r2SCAN+rVV10 run on chalcopyrite MgGeP2(101)/tetragonal AgAlS2(101), fit 2 finished: shortest interatomic distance across the interface = 2.39 Å